First-principles data

[r2SCAN + SOC] monoclinic MgZn₂As₂O₈ (P2₁/c), n-type conduction: Seebeck coefficient at 300 K (doping 1e+18 per cm³) = -372 μV/K, Seebeck coefficient at 300 K (doping 1e+19 per cm³) = -185 μV/K, Seebeck coefficient at 300 K (doping 1e+20 per cm³) = -55 μV/K
[r2SCAN+rVV10] film of WN(0001) [P6̄m2] on Hf(0001) [P6₃/mmc]: work of separation = 6.03 J/m², shortest distance across = 2.04 Å, contact potential = 2.59 eV
[PBEsol] tetragonal Sn₄Fe (I4/mmm): density = 7.843 g/cm³, mean distance to the nearest neighbour = 2.648 Å, lattice constant a = 4.340 Å, lattice constant c = 11.93 Å, mean distance from the Fe site to its 8 nearest neighbours = 2.648 Å
[r2SCAN + SOC] cubic AlCoFeNb (F4̄3m): magnetic anisotropy constant = -0.88 MJ/m³, magnetic anisotropy energy = -0.14 meV per magnetic atom
[PBEsol] CaMgTi2O6 (R3): formation energy = -3.1 eV per atom
[r²SCAN] orthorhombic Al₂Au₃Sr₃ (Cmcm): interband ε2 (3 eV) = 7.0, interband ε2 (5 eV) = 5.1
[r2SCAN shifted to the HSE06 gap] tetragonal TiNaCs₂OF₅ (I4mm): onset of direct absorption at 1 per μm = 5.98 eV, calculated onset above band gap = 0.04 eV, onset of direct absorption at 10 per μm = 6.85 eV, direct absorption at 589 nm = 0.00 per μm, efficiency of an ideal solar cell 0.5 μm thick by direct absorption = 0.0 %
[HSE06 + SOC] Ag2ZnSnTe2S2 (Fmm2): undoped Seebeck coefficient (a, 300 K) = 55 μV/K, undoped Seebeck coefficient (a, 600 K) = 125 μV/K, undoped Seebeck coefficient (a, 900 K) = 146 μV/K, undoped Seebeck coefficient (b, 300 K) = -405 μV/K, undoped Seebeck coefficient (b, 600 K) = -247 μV/K, undoped Seebeck coefficient (b, 900 K) = -227 μV/K
[r2SCAN + SOC] orthorhombic Ru₅CoMn₆ (Immm): orbital moments (spins along a, Co) = 0.042 μB, orbital moments (spins along b, Co) = 0.044 μB
[r²SCAN] monoclinic AuO (C2/c) (remark: may be too low, without LO-TO splitting): highest phonon frequency = 646 cm-1
[r²SCAN] hexagonal Na₂B₃C₃ (P6₃/mcm): formation energy = -0.1 eV per atom
[HSE06] (1 0 0) tetragonal Cu₂Mg₂Ca surface (I4/mmm), 4.2-Å-thick slab: calculated band gap = 0.0 eV
[r²SCAN] trigonal Yb₃P₆O₆N₈ (P3̄), T/K = 300: cubic forces at classical thermal displacements percent of harmonic = 13, four phonon percent of heat carrying phonons scattering = 11, tunnelling percent of conductivity = 29
[r2SCAN+rVV10] (101̄4) rhombohedral Ni₄Sb₃Te₅ surface (R3), non-spin-polarized: surface energy = 0.7 J/m²
[LDA] monoclinic ordered SnS₀.₄Te₀.₆ (Cm): bulk modulus = 43 GPa
[r²SCAN] trigonal GaHgRbF₆ (P312): calculated least direct gap = 3.79 eV, calculated band gap with spin-orbit coupling = 3.62 eV
[r²SCAN] tetragonal Ga₃ZnPt₄Ba₂ (P4̄m2): volume = 21 Å³ per atom
[HSE06] (0 0 1) orthorhombic In₂PdSc surface (Cmcm), 10.9-Å-thick slab: calculated band gap = 0.0 eV
[MACE-MPA-0 (machine-learned potential)] Pt6AlGe (I-42m): bulk modulus = 222 GPa
[r2SCAN+U] monoclinic VTiO₄ (P2₁/c): hole mass (at 3° from c) = 4.2 m_e, hole mass (along b) = 5.7 m_e, hole mass (at 3° from the normal to the bc plane) = 40 m_e
[HSE06 + SOC] In₀.₂₅Ga₀.₇₅As₀.₂₅P₀.₇₅/GaAs heterojunction, coherently strained to (001)-oriented GaAs: electron barrier from the first layer into the second = -0.183 eV, hole barrier from the first layer into the second = -0.269 eV, calculated first layer's gap = 1.757 eV, calculated second layer's gap = 1.304 eV
[HSE06] Ta2Mn4GeSi (P4/mmm) (remark: doubtful: it relaxed to a cell whose proportions differ from the given one's by over 8%): formation energy = 0.0 eV per atom
[SevenNet-0+D3(BJ) (machine-learned potential)] rhombohedral Sr₂TeI₂ (R3̄m) (remark: without LO-TO splitting): highest zone-center phonon frequency = 136 cm⁻¹
[r²SCAN] monoclinic ZrGa₂AgO₆ (P2/m): calculated least direct gap = 0.80 eV